{"formula": "CdBeGe2As4", "sg": "No. 121", "xc": "PET-MAD-S 1.6 (machine-learned potential)", "cell volume (16 atoms) [Å³]": 359.9, "volume per atom [Å³]": 22.49}
{"formula": "NaO2Cl", "sg": "C2/c", "xc": "DFT-r2SCAN", "conventional cell volume (Z = 4) [Å³]": 235.6, "volume per atom [Å³]": 14.72}
{"formula": "ScBN2", "sg": "P3m1", "xc": "DFT-PBE", "unit cell volume [Å³]": 41.05, "number of formula units Z": 1}
{"formula": "Al3Pt2Mo2Ti", "sg": "No. 99", "xc": "MACE-MPA-0 (machine-learned potential)", "conventional cell volume [Å³]": 120.1, "number of formula units Z": 1}
{"formula": "Sn5In3Ag2Au2", "sg": "No. 42", "xc": "WC", "volume of the unit cell (48 atoms) [Å³]": 1184, "volume per atom [Å³]": 24.67}
{"formula": "ZnMg2C3N6", "sg": "No. 12", "xc": "DFT (LDA)", "unit cell volume [Å³]": 250.5, "number of formula units Z": 2, "volume per atom [Å³]": 10.44}
{"formula": "CuNbTi2", "sg": "No. 129", "xc": "r2SCAN+rVV10", "unit-cell volume (Z = 2) [Å³]": 125.8}
{"formula": "Sc10K3S15", "sg": "No. 12", "xc": "DFT-r2SCAN", "unit cell volume [Å³]": 1265, "number of formula units Z": 2}
{"formula": "IrNi2Fe", "sg": "No. 59", "xc": "DFT-r2SCAN", "unit cell volume (8 atoms) [Å³]": 95.68}
{"formula": "AgTi2ZrN", "sg": "No. 123", "xc": "DFT (LDA)", "unit cell volume (5 atoms) [Å³]": 73.18, "volume per atom [Å³]": 14.64}
{"formula": "Fe14Pd44BeB", "sg": "Pm", "xc": "DFT-r2SCAN", "cell volume [Å³]": 858.0, "number of formula units Z": 1}
{"formula": "Sr4NiCo3", "sg": "Pmm2", "xc": "MACE-MPA-0 (machine-learned potential)", "cell volume V (Z = 1) [Å³]": 214.4}
{"formula": "Sn4AuAg2", "sg": "No. 12", "xc": "PET-MAD-S 1.6 (machine-learned potential)", "volume of the unit cell [Å³]": 337.6, "number of atoms in the cell": 14}
{"formula": "Co13Fe2", "sg": "No. 2", "xc": "DFT-r2SCAN", "volume of the unit cell [Å³]": 164.2, "number of formula units Z": 1, "volume per atom [Å³]": 10.95}
{"formula": "Co2Mn2O8H3", "sg": "No. 6", "xc": "DFT-r2SCAN", "unit-cell volume (15 atoms) [Å³]": 115.7}
{"formula": "In3Ir4Sb3Te6", "sg": "R3", "xc": "DFT-r2SCAN", "volume of the conventional unit cell (hexagonal axes) [Å³]": 1256, "number of formula units Z": 3}
{"formula": "GaInNa2Te4", "sg": "No. 121", "xc": "DFT-r2SCAN", "unit cell volume [Å³]": 578.0, "number of formula units Z": 2}
{"formula": "Heusler SnTiRu2", "sg": "No. 225", "xc": "vdW-DF-cx", "cell volume V [Å³]": 241.8, "number of atoms in the cell": 16, "volume per atom [Å³]": 15.11}
{"formula": "SnAu6Mn", "sg": "No. 123", "xc": "DFT-r2SCAN", "conventional cell volume [Å³]": 144.6, "number of formula units Z": 1, "volume per atom [Å³]": 18.07}
{"formula": "V2Al", "sg": "I4/mmm", "xc": "DFT-r2SCAN", "unit-cell volume [Å³]": 84.22, "number of formula units Z": 2}
{"formula": "Sn2ZrHfO6", "sg": "Pmm2", "xc": "MACE-MPA-0 (machine-learned potential)", "unit cell volume [Å³]": 149.7, "number of atoms in the cell": 10}
{"formula": "ordered RuGa0.5Al0.5", "sg": "No. 225", "xc": "DFT-PBEsol", "volume of the unit cell [Å³]": 212.3, "number of atoms in the cell": 16}
{"formula": "MnCoLi6N4", "sg": "No. 23", "xc": "PET-OMat-S (machine-learned potential)", "unit cell volume (Z = 2) [Å³]": 216.8, "volume per atom [Å³]": 9.031}
{"formula": "Zn2MgTe3", "sg": "No. 9", "xc": "r2SCAN+rVV10", "unit cell volume (24 atoms) [Å³]": 715.7}